1. KNiRuCl6 in P312: r2SCAN+U+rVV10 field gradient Vzz (Cl) -14.0 ×10²¹ V/m², field gradient's asymmetry (Cl) 0.84, quadrupole coupling size (Cl) 27.7 MHz, highest NQR line (Cl) 15.4 MHz
2. Ti4ZnSi7 in I-4m2, tetragonal: r²SCAN field gradient Vzz (Zn) -0.86 ×10²¹ V/m², field gradient's asymmetry (Zn) 0.00, quadrupole coupling size (Zn) 2.52 MHz, highest NQR line (Zn) 0.757 MHz